Computed values

Q: What does r2SCAN with HSE06 band edges give for a native gold interstitial (Au_i) in AuGaS2 (No. 9)?
A: The zero-phonon line for hole capture in charge state -1 is 1.16 eV, the structural relaxation energy after a defect of charge -1 captures a hole is 0.57 eV, the luminescence peak if a centre of charge -1 captures a hole radiatively is 0.58 eV and the PL band width W(300 K) for hole capture by the -1 state is 0.41 eV.

Task: estimate the r2SCAN+rVV10 result for a (001)-oriented (H3O)2ZrF6 surface (No. 15) (H-terminated, with F (out of HF), half a plane of O, H (out of HF) and H beneath).
Answer: half the trace of the surface stress tensor (tensile positive) 0.2 N/m

Q: What does r2SCAN give for Y6Mg23Zn (No. 225)?
A: The DOS at the Fermi level is 0.62 per eV per atom.

Task: estimate the r2SCAN result for Sr2LaIrO6 (No. 148).
Answer: unsigned on-site spin magnetic moment (Ir, w/ SOC) 0.76 μ_B and total spin magnetic moment with spin-orbit coupling 1.74 μB per formula unit

Q: What does band alignment (HSE06, as a correction to r2SCAN) give for the (211) surface of La2Zr2O7 (Fd-3m)?
A: The HSE06 conduction band offset relative to InP is 3.50 eV, the HSE06 VBO for holes coming from InP is 0.80 eV and the minimum carrier injection barrier from InP at the lowest-energy surface in HSE06 is 0.80 eV.

Q: What does r2SCAN + spin-orbit coupling give for CB electrons in Ba4SrSn5O15 (No. 123)?
A: The thermoelectric power at 300 K and a carrier density of 1e+18 cm⁻³ is -290 μV/K, the thermoelectric power at 300 K and a carrier density of 1e+19 cm⁻³ is -118 μV/K and the thermoelectric power at 300 K and a carrier density of 1e+20 cm⁻³ is -24 μV/K.

Task: estimate the r2SCAN+rVV10 result for Pd3P2S8 (P-3m1).
Answer: formation energy per atom -0.4 eV atom⁻¹

Q: What does MACE-MPA-0 (machine-learned potential) give for Ti6In2O (No. 164)?
A: The lowest ω_opt(Γ) (< 0 if imaginary) is 90.16 cm^-1.

Q: What does r2SCAN give for LaAcPa2O8 (No. 119)?
A: The average Bader charge of La is 2.17 e, the average Bader charge of Ac is 2.28 e, the average Bader charge of Pa is 2.97 e and the average Bader charge of O is -1.30 e.

Task: estimate the r2SCAN result for TiWPd2Si2 (No. 11) (lattice fixed to that of TiWNi2Si2).
Answer: nearest-neighbor distance averaged over all atoms 2.338 angstrom and average nearest-neighbor distance at the 4-coordinate Pd site 2.320 angstrom

Q: What does r2SCAN+rVV10 give for terbium(III) bromide (TbBr3) (No. 194)?
A: The volume is 38 A^3/atom.

Task: estimate the r2SCAN result for a zinc dopant on an indium site (ZnIn) in InAl7As8 (No. 25) (site fraction 1/4).
Answer: unit cell dimension a 4.022 angstrom, b lattice parameter 8.082 angstrom, unit-cell edge length c 11.49 angstrom, average bond length at the dopant site (4 nearest neighbors) 2.451 angstrom and volumetric strain based on volume per atom -0.752 %

Q: What does r2SCAN give for NbSbO5 (No. 15)?
A: The elastic stiffness constant C11 is 515 GPa, the elastic stiffness constant C12 is 60.9 GPa, the elastic stiffness constant C13 is 131 GPa, the elastic stiffness constant C22 is 411 GPa, the elastic stiffness constant C23 is 127 GPa and the elastic stiffness constant C33 is 307 GPa.

Q: What does r2SCAN+U+rVV10 give for FeSeCl7 (P1)?
A: The net magnetic moment μ is 0.0 μB/atom.

Q: What does PBEsol give for wurtzite-stannite copper cadmium germanium sulfide (uniaxial strain ∥ [001]: +1.6%, transverse dimensions constant)?
A: The mh* (harmonic average over directions) is 0.290 mₑ, the strain energy is 2.057 meV per atom and the uniaxial stress σ (positive in tension) is 2.289 GPa.

Q: What does r2SCAN+rVV10 give for BaCuScTe3 (No. 63)?
A: The occupation n_5s per Te atom is 1.8, the VBM-referenced center of mass of the occupied Te 5s partial DOS is -11.25 eV, the occupation n_5p per Te atom is 5.0 and the VBM-referenced center of mass of the occupied Te 5p partial DOS is -2.88 eV.

Q: What does r2SCAN+rVV10 give for ZnIn2SnO6 (No. 146)?
A: The formation energy per atom is -1.8 eV atom⁻¹.

Q: What does r2SCAN, for the best-conducting or the mean polarisation give for ScTa2C3 (Immm) (remark: above a zero of ε1 at 1.54 eV that is too damped to count)?
A: The lowest plasmon energy (best-conducting or mean polarization) is 18.23 eV.

Task: estimate the HSEsol result for a (110) film of Fe4PtNi (about 8 Å thick (on the ordered crystal's own axes), with Co for the outermost Fe).
Answer: calculated band-gap energy 0.0 eV

Task: estimate the r2SCAN+U+rVV10 shifted to the HSE06 gap result for KCaTiCl6 (No. 15).
Answer: n (λ = 589 nm, E at 21° to c) 1.71, refractive index at 589 nm for light polarized at 21° to a 1.72 and b-axis refractive index at 589 nm 1.74

Q: What does r2SCAN+rVV10 give for PdTeI2 (No. 11)?
A: The density is 6.59 g/cm³, the cohesive energy Ec is 2.74 eV atom⁻¹ and the D(EF) is 0.048 per eV per atom.

Task: estimate the r2SCAN result for W4Al (No. 87).
Answer: shear elastic modulus 134 GPa and Young's modulus (Y) 345 GPa

Task: estimate the r2SCAN result for a (100)-oriented Sr3Hg2 surface (No. 127) (terminated by half a plane of Sr, with Hg beneath).
Answer: surface energy σ 0.5 J/m^2

Task: estimate the r2SCAN result for MoB (I41/amd).
Answer: electron-phonon interaction constant λel-ph 0.40, percentage of the electron-phonon coupling constant λ from the three lowest branches 24 %, superconducting transition temperature 0.65 K, superconducting critical temperature Tc (anisotropic calculation) 0.74 K, Tc (McMillan) 0.74 K and superconducting transition temperature from the Allen–Dynes formula 0.75 K